Computed values

formula; space group; method; result
Ni₆GaAl₅; Cmmm; SevenNet-0 (machine-learned potential); cell volume (24 atoms) 289.7 Å³
KInSTe; Pmm2; PBEsol; volume of the unit cell (4 atoms) 144.2 Å³